## As1 Rh2 Si1 [Pmn2$_{1}$]
r²SCAN results
volume of the unit cell: 117.6 Å³
number of formula units Z: 2
volume per atom: 14.70 Å³

## Gd3 O7 Ru1 [Cmc2$_{1}$]
r²SCAN results
conventional cell volume (Z = 4): 579.9 Å³
volume per atom: 13.18 Å³

## C10 Mg1 Si10 [R3m]
HSE06 results
unit-cell volume (hexagonal axes, 63 atoms): 661.5 Å³
volume per atom: 10.50 Å³

## Au3 Hf1 [Pmmn]
r2SCAN+D4 results
unit cell volume: 142.5 Å³
number of atoms in the cell: 8
volume per atom: 17.81 Å³

## Be2 Ca1 N2 [I4/mcm]
HSE06 results
unit cell volume: 209.2 Å³
number of formula units Z: 4

## As4 Hf3 Ni2 Pt2 [Pm]
r²SCAN results
volume of the conventional unit cell (11 atoms): 186.8 Å³
volume per atom: 16.98 Å³

## InPbI3 [Cmcm]
GGA-PBEsol results
unit cell volume (Z = 4): 782.9 Å³
volume per atom: 39.14 Å³

## Ge2 La1 Pd2 [I4/mmm]
GGA-PBE results
unit cell volume (Z = 2): 198.2 Å³

## Cu2ZnGeTe4 [I-4]
PET-OMAD-S (machine-learned potential) results
volume of the unit cell: 428.1 Å³
number of formula units Z: 2

## As1 Cs2 P1 Zn2 [P-6m2]
GGA-PBEsol results
unit cell volume (6 atoms): 172.2 Å³

## O6 Rh2 Te1 [P4$_{2}$/mnm]
r2SCAN+U results
volume of the conventional unit cell (Z = 2): 196.0 Å³

## In1 Ti1 [P-6m2]
GGA-PBE results
unit cell volume: 40.32 Å³
number of atoms in the cell: 2

## Ca1 I1 In1 O2 [C2/m]
r2SCAN+D3(BJ)-ATM results
unit-cell volume (20 atoms): 408.4 Å³

## Al8 As1 P7 [Cm]
GGA-PBE results
volume of the conventional unit cell: 677.5 Å³
number of atoms in the cell: 32
volume per atom: 21.17 Å³

## Li2 Se2 [P6$_{3}$/mmc]
r²SCAN results
unit cell volume (8 atoms): 156.4 Å³

## O2 Ta1 [I4$_{1}$/amd]
LDA results
cell volume (12 atoms): 137.2 Å³

## Ba2 La1 O6 Ta1 [R-3]
MACE-MPA-0 (machine-learned potential) results
volume of the conventional unit cell (hexagonal axes): 498.5 Å³
number of atoms in the cell: 30
volume per atom: 16.62 Å³

## Sr2Ni2O5 [P4/mmm]
SevenNet-l3i5 (machine-learned potential) results
unit-cell volume: 115.1 Å³
number of formula units Z: 1

## chalcopyrite ZnSnN$_{2}$ [I-42d]
HSE06 results
unit cell volume (16 atoms): 215.5 Å³

## Na2ScSbSe4 [P2/m]
GGA-PBEsol results
unit cell volume: 191.8 Å³
number of atoms in the cell: 8
volume per atom: 23.97 Å³

## Mg1 Pd3 [I4/mmm]
GGA-PBE results
volume of the unit cell (Z = 2): 125.4 Å³
volume per atom: 15.67 Å³

## Ag1 P3 Ru2 [P2$_{1}$/m]
r2SCAN+rVV10 results
conventional cell volume (72 atoms): 1058 Å³
volume per atom: 14.70 Å³

## Ta4ReWTiMn [Pmm2]
r²SCAN results
volume of the unit cell: 387.5 Å³
number of atoms in the cell: 24

## V6RhSi [Pm-3]
r²SCAN results
cell volume: 104.7 Å³
number of atoms in the cell: 8

## Ba1 Cu1 P1 S4 [I-4]
r²SCAN results
volume of the unit cell: 367.9 Å³
number of formula units Z: 2

## Mo1 W3 [R-3m]
GGA-PBEsol results
unit cell volume (hexagonal axes): 187.6 Å³
number of formula units Z: 3

## ZrS2O6 [P-3m1]
SCAN+rVV10 results
volume of the unit cell: 127.8 Å³
number of atoms in the cell: 9
volume per atom: 14.20 Å³

## Ag1 Ba1 P1 [P6$_{3}$/mmc]
r²SCAN results
volume of the conventional unit cell (6 atoms): 157.0 Å³

## Cu6 Ge1 Sn1 [Pmm2]
PET-MAD-S 1.6 (machine-learned potential) results
volume of the unit cell: 105.5 Å³
number of formula units Z: 1
volume per atom: 13.19 Å³

## Ge1 Ru3 [P6$_{3}$/mmc]
GGA-PBEsol results
conventional cell volume: 108.7 Å³
number of formula units Z: 2

## Pb3S2I2 [C2/m]
rev-vdW-DF2 results
unit cell volume: 479.3 Å³
number of formula units Z: 2

## Ag8 Al1 [I4/mmm]
GGA-PBEsol results
unit-cell volume (Z = 2): 296.4 Å³